First-principles data

Formula & Space group & Case & Functional & Remark & Result \\
\hline
Li8GeO6 & P63cm & - & r²SCAN & - & longitudinal piezoelectric e constant maximised over direction 0.18 C/m2; piezoelectric coefficient d_33 maximized over crystal orientation 1.0 pC/N; maximum shear piezoelectric charge constant 0.7 pC/N; magnitude of the hydrostatic piezoelectric coefficient d_h 1.6 pC/N; largest longitudinal piezoelectric voltage constant 16.3 mV m/N; maximum thickness-mode electromechanical coupling coefficient k_t² 0.3 % \\
Gd5Si4 & Pnma & - & r²SCAN & - & average net Bader charge per Gd atom 1.34 e; average net Bader charge per Si atom -1.68 e \\
cubic inverse perovskite Ca3GeO & - & - & HSE06 & - & ΔH_f -1.60 eV per atom \\
Au4NiZn2 & I4/mmm & - & r²SCAN & - & G-modulus 45.2 GPa; modulus of elasticity 122 GPa; Poisson's ratio (μ) 0.35; density 14.1 g/cm³; K 136 GPa; universal anisotropy index (5G_V/G_R + K_V/K_R − 6) 0.52 \\
GaMo2O8Tl & P-3m1 & - & r²SCAN & - & nearest-neighbour bond length d(Mo–O) 1.72 angstrom; nearest-neighbour bond length d(Ga–O) 1.95 angstrom; nearest-neighbour bond length d(Tl–O) 2.97 angstrom \\
Bi24OsS48Sb7 & P1 & (010) slab & r²SCAN+rVV10 & - & surface energy per unit area 0.32 J m⁻² \\
BrFILa & R3m & - & r²SCAN+rVV10 & - & ΔE(VB1–VB2) 0.00 eV \\
CaFeLaO6Sn & Pc & - & r²SCAN+U and HSE06 & signs depend on the cell's orientation & piezoelectric strain constant d31 -0.3 pC/N; piezoelectric strain constant d32 0.2 pC/N; piezoelectric strain constant d33 0.2 pC/N; piezoelectric strain constant d35 1.9 pC/N \\
Sr2CuAu3Ge4 & P-4m2 & - & r²SCAN & - & density 8.93 g/cm³ \\
Cl6LiW & P1 & - & r²SCAN+U+rVV10 & - & B_0 15 GPa \\
AgF11NaZr2 & P-1 & - & r²SCAN & - & Curie-Weiss temperature θ_CW 0.92 K \\
Pnma GeSe(001) on Fm-3m AgCl(110) & - & - & r²SCAN+rVV10 & - & work per unit area to separate the interface into two free surfaces 0.50 J m⁻²; minimum interfacial distance 2.64 angstrom; dipole potential step across the interface -1.18 eV \\
Sb4Se8Si & F-43m & - & derived from diffusion Monte Carlo on cohesion (with LDA's fixed nodes) and from the RPA on formation and cohesion (on r²SCAN's orbitals) & - & amount by which the random phase approximation underestimates the cohesive energy 0.08 eV per atom \\
tetragonal scheelite BiO4V & - & temp. 300 K & r²SCAN & - & 50% thermal conductivity accumulation frequency 129 cm^-1; 90% thermal conductivity accumulation frequency 374 cm^-1 \\
Ca2GeO4 & Ama2 & - & HLE16 & - & conduction-band effective mass 0.67 mₑ \\
FeIr3Rh & P-1 & - & r²SCAN & - & net magnetic moment μ 0.00 μB/atom \\